Calculated properties

According to DFT (r2SCAN), CuMgP4O12 [C2/c] (at 300 K) has an upper cut-off frequency enclosing 50% of the integrated spectral thermal conductivity κ(ω) of 60 cm-1 and an upper cut-off frequency enclosing 90% of the integrated spectral thermal conductivity κ(ω) of 247 cm-1.
According to DFT (r2SCAN), wurtzite AlN (at 600 K) has an upper cut-off frequency enclosing 50% of the integrated spectral thermal conductivity κ(ω) of 204 cm-1 and an upper cut-off frequency enclosing 90% of the integrated spectral thermal conductivity κ(ω) of 417 cm-1.
At the r²SCAN+U level, MoTaMgO$_6$ [P4$_2$nm, tetragonal] (at 300 K) shows an upper cut-off frequency enclosing 50% of the integrated spectral thermal conductivity κ(ω) of 77 cm-1 and an upper cut-off frequency enclosing 90% of the integrated spectral thermal conductivity κ(ω) of 250 cm-1.
According to DFT (r2SCAN), CrAlGa$_2$S$_6$ [C2/c, monoclinic] (at 600 K) has an upper cut-off frequency enclosing 50% of the integrated spectral thermal conductivity κ(ω) of 51 cm-1 and an upper cut-off frequency enclosing 90% of the integrated spectral thermal conductivity κ(ω) of 104 cm-1.
According to DFT (r2SCAN), PdLa$_2$O$_4$ [P4/ncc, tetragonal] (at 300 K) has an upper cut-off frequency enclosing 50% of the integrated spectral thermal conductivity κ(ω) of 47 cm-1 and an upper cut-off frequency enclosing 90% of the integrated spectral thermal conductivity κ(ω) of 117 cm-1.
At the r²SCAN+U level, Mn2Pd3O8 [C2/m] (at 300 K) shows an upper cut-off frequency enclosing 50% of the integrated spectral thermal conductivity κ(ω) of 63 cm-1 and an upper cut-off frequency enclosing 90% of the integrated spectral thermal conductivity κ(ω) of 149 cm-1.
At the DFT (r2SCAN) level, MgLa$_2$GeO$_6$ [R$\bar{3}$, rhombohedral] (at 600 K) shows an upper cut-off frequency enclosing 50% of the integrated spectral thermal conductivity κ(ω) of 98 cm-1 and an upper cut-off frequency enclosing 90% of the integrated spectral thermal conductivity κ(ω) of 524 cm-1.
At the DFT (r2SCAN) level, δ-Al$_3$FeSi$_2$ [Pbcn, orthorhombic] (at 300 K) shows an upper cut-off frequency enclosing 50% of the integrated spectral thermal conductivity κ(ω) of 83 cm-1 and an upper cut-off frequency enclosing 90% of the integrated spectral thermal conductivity κ(ω) of 217 cm-1.